Simulation summary

Crystal	Symmetry	Theory	Result
SnMgF₆	Fm3̄m, cubic	r2SCAN+rVV10+SOC	cell volume V 484.6 Å³; number of atoms in the cell 32; volume per atom 15.15 Å³
MnNiF₄	I4₁md, tetragonal	r2SCAN+U	cell volume V 290.6 Å³; number of atoms in the cell 24
TiSrO₃	R3m, rhombohedral	PBE+rVV10L	cell volume V (hexagonal axes) 183.0 Å³; number of formula units Z 3; volume per atom 12.20 Å³
Ca2Mn2Ni15	R-3m	r2SCAN	cell volume V (hexagonal axes, Z = 3) 723.3 Å³